When BaYSi4N7 (P63mc) is measured, the density is 4.634 g/cm³ (powder, from X-ray cell). When BaYSi4N7 [P6_3mc, #186] is calculated with DFT (r2SCAN), the convex hull distance ΔE_hull is 0.0 meV atom⁻¹, the cohesive energy (E_coh) is 5.96 eV/atom and the volumetric mass density is 4.62 g/cm³. When BaAgBi [P6_3/mmc, #194] is calculated with r²SCAN+rVV10, the ∂Pa/∂T at constant strain at 300 K is 2.1 MPa/K, the ∂Pb/∂T at constant strain at 300 K is 2.1 MPa/K and the ∂Pc/∂T at constant strain at 300 K is 1.3 MPa/K. When CoCrRhSe4 [Cm] (spins 120° spiral) is calculated with hybrid DFT (HSE06), the highest spin moment of any atom is 2.995 μ_B. When ScPt2Zn [I4/mmm, #139] is calculated with optB86b-vdW, the density of electronic states g(E) within roughly 0.2 eV on either side of the Fermi level is 0.292 states/eV per atom and the avg. Fermi velocity vF is 7.345 10⁵ m/s. When CsGaCl4 [Pnma, #62] is calculated with r²SCAN+rVV10, the average Bader charge of Cs is 0.90 e, the average Bader charge of Ga is 1.65 e and the average Bader charge of Cl is -0.64 e. We ran HSE06+BSE on MgHfSiO5 [Cc, #9] (at 8 GPa) and found that its binding energy E_bind of the lowest momentum-direct exciton is 0.835 eV, its photon energy of the first optically allowed exciton resonance is 5.487 eV and its RI at 589 nm (incl. excitons) is 1.900. When CsCl-type CaHg is calculated with DFT (r2SCAN), the density of states at the Fermi energy is 0.54 per eV per atom. We ran DFT (r2SCAN) on Ir4B3 [Fmm2] and found that its incompressibility is 322 GPa. We ran DFT (r2SCAN) on Ag3SbF12 [P-1, #2] and found that its 300 K effective density of valence-band states NV is 2.2e+20 per cm³, its VB1–VB2 splitting in the spin channel of the VBM is 0.58 eV and its splitting between the highest spin-up and highest spin-down valence states is 0.17 eV. When Hf2Zr2C [P4/mmm, #123] (1 + 1 superlattice) is calculated with vdW-DF-cx, the density of electronic states g(E) within roughly 0.4 eV on either side of the Fermi level is 1.083 states/eV per atom. We ran hybrid DFT (HSE06) on SrAuCuGe2 [I-4m2, #119] and found that its density of electronic states g(E) within roughly 0.4 eV on either side of the Fermi level is 0.272 states/eV per atom. We ran r²SCAN+U on WP3O9 [Cc, #9] (at 300 K) and found that its κL along b is 0.96 W m⁻¹ K⁻¹ and its lattice thermal conductivity along the c axis is 1.1 W m⁻¹ K⁻¹. We ran r²SCAN+U on KMnAlO4 [P2/m, #10] and found that its mean local plus induced spin moment per Mn atom is 3 μ_B. When Hf4Zr2VSb2 [Amm2, #38] is calculated with DFT (LDA) (remark: doubtful: it includes the strain energy of another functional's geometry), the mixing enthalpy with respect to P-62m Zr6VSb2 and P-62m Hf6VSb2 is 22.54 meV atom⁻¹. When Ca4Zn3 [R-3m, #166] is calculated with DFT (r2SCAN), the Re(ε) at 633 nm is -7.8 and the imaginary part of the dielectric function at 633 nm is 6.7. We ran DFT (r2SCAN) on NaGd(SO4)2·H2O [P3221] and found that its minimum H–O interatomic distance is 0.97 Å, its minimum S–O interatomic distance is 1.47 Å, its minimum Na–O interatomic distance is 2.39 Å and its minimum Gd–O interatomic distance is 2.40 Å. We ran HSE06+SOC on p-type conduction in Ca5Ga2As6 [Pbam, #55] and found that its Seebeck coefficient (1e+18 cm⁻³ doping, 300 K) is 544 μV/K, its Seebeck coefficient (1e+19 cm⁻³ doping, 300 K) is 346 μV/K and its Seebeck coefficient (1e+20 cm⁻³ doping, 300 K) is 157 μV/K. When Ta4NiRh [I422, #97] is calculated with DFT (r2SCAN), the second-order elastic constant C11 is 342 GPa, the second-order elastic constant C12 is 219 GPa, the second-order elastic constant C13 is 147 GPa, the second-order elastic constant C33 is 414 GPa, the second-order elastic constant C44 is 86.3 GPa and the second-order elastic constant C66 is 48.2 GPa. We ran DFT (r2SCAN) on Ti2MnCo3 [P-3m1] and found that its second-order elastic constant C11 is 304 GPa, its second-order elastic constant C12 is 100 GPa, its second-order elastic constant C13 is 89.7 GPa, its second-order elastic constant C33 is 314 GPa, its second-order elastic constant C44 is 92.6 GPa and its second-order elastic constant C14 is 13.4 GPa. When an iridium substitutional on tantalum (IrTa) in B-Ta2O5 is calculated with r²SCAN with HSE06 band edges, the unpaired electron number in the q = +4 state is 0.00, the unpaired electron number in the q = +3 state is 1, the unpaired electron number in the q = +2 state is 2, the unpaired electron number in the q = +1 state is 3, the unpaired electron number in the q = 0 state is 2 and the unpaired electron number in the q = -1 state is 1. When Ca2Pt4SnSb3 [P-4m2] is calculated with DFT (r2SCAN), the absorptive part of the interband relative permittivity at 3 eV is 8.7 and the absorptive part of the interband relative permittivity at 5 eV is 7.1. When a carbon substitutional on oxygen (CO) in CaO2 [C2/c, #15] is calculated with DD-RSH-CAM, the ε(2+/0) − Ev is 2.66 eV and the Ec − ε(2+/0) is 4.91 eV. When C12H18O4 [P-1] is calculated with r²SCAN+rVV10, the convex hull distance ΔE_hull is 130 meV atom⁻¹, the cohesive energy (E_coh) is 4.63 eV/atom and the volumetric mass density is 1.36 g/cm³. When Sc2Ir5GaB2 [P4/mbm, #127] is calculated with DFT (r2SCAN), the unscreened plasma energy of the conduction electrons is 1.84 eV, the minimum unscreened plasma energy over polarizations is 0.78 eV, the lowest bulk plasmon energy is 22.57 eV, the solar absorptivity of the opaque material is 50 %, the VLT (10 nm film) is 21 % and the hyperbolic spectral bandwidth Δ(ħω) is 0.54 eV.